Cu2BeSiS4 [I-42m] by r2SCAN with spin–orbit coupling => thermoelectric power of the undoped crystal at 900 K with density-of-states scattering -480 uV/K
Sr2BiAlS5 [Cmc21] by r2SCAN with spin–orbit coupling => thermoelectric power of the undoped crystal at 900 K with density-of-states scattering -502 uV/K
Sn4TeS3 [Pm] by r2SCAN with spin–orbit coupling (remark: The undoped crystal's own electrons and holes change the coefficient by 10 μV/K or more up to 10¹⁸ per cm³ at 600 K and up to 10¹⁹ at 900 K, and the second set's often at heavier doping and lower temperature too. Those values hang on the gap, and on giving electrons and holes the same relaxation time. r2SCAN usually makes a gap too narrow. HSE06 gives these bands a gap of 0.66 eV) => thermoelectric power of the undoped crystal at 300 K with density-of-states scattering 116 uV/K, thermoelectric power of the undoped crystal at 600 K with density-of-states scattering 244 uV/K, thermoelectric power of the undoped crystal at 900 K with density-of-states scattering 223 uV/K
SrCaP2 [P-62m] by HSE06 with spin–orbit coupling => thermoelectric power of the undoped crystal at 600 K with density-of-states scattering -130 uV/K, thermoelectric power of the undoped crystal at 900 K with density-of-states scattering 46 uV/K
Si3As4 [P-43m] by HSE06 with spin–orbit coupling => thermoelectric power of the undoped crystal at 600 K with density-of-states scattering -656 uV/K, thermoelectric power of the undoped crystal at 900 K with density-of-states scattering -442 uV/K
As2Te2S [P-1] by r2SCAN with spin–orbit coupling (remark: The undoped crystal's own electrons and holes change the coefficient by 10 μV/K or more up to 10¹⁹ per cm³ at 600 K and up to 10²⁰ at 900 K, and the second set's often at heavier doping and lower temperature too. Those values, of which some even have their sign reversed, hang on the gap, and on giving electrons and holes the same relaxation time. r2SCAN usually makes a gap too narrow. HSE06 gives these bands a gap of 0.74 eV) => thermoelectric power of the undoped crystal at 300 K with density-of-states scattering -574 uV/K, thermoelectric power of the undoped crystal at 600 K with density-of-states scattering -308 uV/K, thermoelectric power of the undoped crystal at 900 K with density-of-states scattering -249 uV/K
MgSiAsP [Cc] by HSE06 with spin–orbit coupling => thermoelectric power of the undoped crystal at 900 K with density-of-states scattering -886 uV/K
marcasite-type cobalt diantimonide by HSE06 with spin–orbit coupling => thermoelectric power of the undoped crystal at 300 K with density-of-states scattering -15 uV/K, thermoelectric power of the undoped crystal at 600 K with density-of-states scattering -23 uV/K, thermoelectric power of the undoped crystal at 900 K with density-of-states scattering -26 uV/K
CdInSbTe [R3m] by HSE06 with spin–orbit coupling => thermoelectric power of the undoped crystal at 300 K with density-of-states scattering -920 uV/K, thermoelectric power of the undoped crystal at 600 K with density-of-states scattering -468 uV/K, thermoelectric power of the undoped crystal at 900 K with density-of-states scattering -308 uV/K
SiAs4Te7 [P-3m1] by HSE06 with spin–orbit coupling => thermoelectric power of the undoped crystal at 300 K with density-of-states scattering -253 uV/K, thermoelectric power of the undoped crystal at 900 K with density-of-states scattering -88 uV/K
mohite (dicopper tin trisulfide) by r2SCAN with spin–orbit coupling (remark: The undoped crystal's own electrons and holes change the coefficient by 10 μV/K or more up to 10¹⁹ per cm³ at 300 K, up to 10²⁰ at 600 K and up to 10²⁰ at 900 K, and the second set's often at heavier doping and lower temperature too. Those values, of which some even have their sign reversed, hang on the gap, and on giving electrons and holes the same relaxation time. r2SCAN usually makes a gap too narrow. HSE06 gives these bands a gap of 0.57 eV) => thermoelectric power of the undoped crystal at 300 K with density-of-states scattering -82 uV/K, thermoelectric power of the undoped crystal at 600 K with density-of-states scattering -51 uV/K, thermoelectric power of the undoped crystal at 900 K with density-of-states scattering -36 uV/K
luzonite-type InGa3As4 by HSE06 with spin–orbit coupling => thermoelectric power of the undoped crystal at 600 K with density-of-states scattering -728 uV/K, thermoelectric power of the undoped crystal at 900 K with density-of-states scattering -475 uV/K
Ag2ZnO4 [I41/a] by r2SCAN with spin–orbit coupling (remark: The undoped crystal's own electrons and holes change the coefficient by 10 μV/K or more up to 10¹⁹ per cm³ at 900 K, and the second set's often at heavier doping and lower temperature too. Those values, of which some even have their sign reversed, hang on the gap, and on giving electrons and holes the same relaxation time. r2SCAN usually makes a gap too narrow. HSE06 gives these bands a gap of 2.18 eV) => thermoelectric power of the undoped crystal at 600 K with density-of-states scattering -229 uV/K, thermoelectric power of the undoped crystal at 900 K with density-of-states scattering -189 uV/K
YAg3Te3 [R-3] by HSE06 with spin–orbit coupling => thermoelectric power of the undoped crystal at 900 K with density-of-states scattering 621 uV/K
Mo3Te2S4 [P3m1] by r2SCAN with spin–orbit coupling (remark: The undoped crystal's own electrons and holes change the coefficient by 10 μV/K or more up to 10²⁰ per cm³ at 300 K, up to 10²¹ at 600 K and up to 10²¹ at 900 K, and the second set's often at heavier doping and lower temperature too. Those values, of which some even have their sign reversed, hang on the overlap, and on giving electrons and holes the same relaxation time. r2SCAN can close a real gap. HSE06 gives these bands no gap) => thermoelectric power of the undoped crystal at 300 K with density-of-states scattering -14 uV/K, thermoelectric power of the undoped crystal at 600 K with density-of-states scattering -21 uV/K, thermoelectric power of the undoped crystal at 900 K with density-of-states scattering -28 uV/K
Cu2MgSiTe4 [I-42m] by HSE06 with spin–orbit coupling => thermoelectric power of the undoped crystal at 900 K with density-of-states scattering -34 uV/K
MgHgZn2Se4 [I-42m] by r2SCAN with spin–orbit coupling => thermoelectric power of the undoped crystal at 900 K with density-of-states scattering -768 uV/K
FePSe [P21/c] by r2SCAN with spin–orbit coupling (remark: The undoped crystal's own electrons and holes change the coefficient by 10 μV/K or more up to 10¹⁹ per cm³ at 900 K, and the second set's often at heavier doping and lower temperature too. Those values, of which some even have their sign reversed, hang on the gap, and on giving electrons and holes the same relaxation time. r2SCAN usually makes a gap too narrow) => thermoelectric power of the undoped crystal at 600 K with density-of-states scattering -500 uV/K, thermoelectric power of the undoped crystal at 900 K with density-of-states scattering -404 uV/K
BaCuScTeSe2 [Cmcm] by HSE06 with spin–orbit coupling => thermoelectric power of the undoped crystal at 600 K with density-of-states scattering 356 uV/K, thermoelectric power of the undoped crystal at 900 K with density-of-states scattering 203 uV/K
Al6C3N2 [R-3m] by HSE06 with spin–orbit coupling => thermoelectric power of the undoped crystal at 300 K with density-of-states scattering -656 uV/K, thermoelectric power of the undoped crystal at 600 K with density-of-states scattering -361 uV/K, thermoelectric power of the undoped crystal at 900 K with density-of-states scattering -264 uV/K
AgCd2GaO4 [I-42m] by r2SCAN with spin–orbit coupling (remark: The undoped crystal's own electrons and holes change the coefficient by 10 μV/K or more up to 10²⁰ per cm³ at 300 K, up to 10²¹ at 600 K and up to 10²¹ at 900 K, and the second set's often at heavier doping and lower temperature too. Those values, of which some even have their sign reversed, hang on the overlap, and on giving electrons and holes the same relaxation time. r2SCAN can close a real gap. HSE06 gives these bands a gap of 1.07 eV) => thermoelectric power of the undoped crystal at 300 K with density-of-states scattering -39 uV/K, thermoelectric power of the undoped crystal at 600 K with density-of-states scattering -37 uV/K, thermoelectric power of the undoped crystal at 900 K with density-of-states scattering -38 uV/K
Cd2SnSiAs4 [I-42m] by r2SCAN with spin–orbit coupling (remark: The undoped crystal's own electrons and holes change the coefficient by 10 μV/K or more up to 10¹⁹ per cm³ at 300 K, up to 10²⁰ at 600 K and up to 10²⁰ at 900 K, and the second set's often at heavier doping and lower temperature too. Those values, of which some even have their sign reversed, hang on the gap, and on giving electrons and holes the same relaxation time. r2SCAN usually makes a gap too narrow) => thermoelectric power of the undoped crystal at 300 K with density-of-states scattering -95 uV/K, thermoelectric power of the undoped crystal at 600 K with density-of-states scattering -100 uV/K, thermoelectric power of the undoped crystal at 900 K with density-of-states scattering -88 uV/K
barium tantalum oxynitride [P4/mmm] by r2SCAN with spin–orbit coupling (remark: The undoped crystal's own electrons and holes change the coefficient by 10 μV/K or more up to 10¹⁹ per cm³ at 900 K, and the second set's often at heavier doping and lower temperature too. Those values hang on the gap, and on giving electrons and holes the same relaxation time. r2SCAN usually makes a gap too narrow. HSE06 gives these bands a gap of 1.43 eV) => thermoelectric power of the undoped crystal at 300 K with density-of-states scattering -143 uV/K, thermoelectric power of the undoped crystal at 600 K with density-of-states scattering -79 uV/K, thermoelectric power of the undoped crystal at 900 K with density-of-states scattering -120 uV/K
BiRhS [P213] by r2SCAN with spin–orbit coupling (remark: The undoped crystal's own electrons and holes change the coefficient by 10 μV/K or more up to 10¹⁹ per cm³ at 600 K and up to 10²⁰ at 900 K, and the second set's often at heavier doping and lower temperature too. Those values hang on the gap, and on giving electrons and holes the same relaxation time. r2SCAN usually makes a gap too narrow. HSE06 gives these bands a gap of 0.74 eV) => thermoelectric power of the undoped crystal at 300 K with density-of-states scattering 667 uV/K, thermoelectric power of the undoped crystal at 600 K with density-of-states scattering 354 uV/K, thermoelectric power of the undoped crystal at 900 K with density-of-states scattering 228 uV/K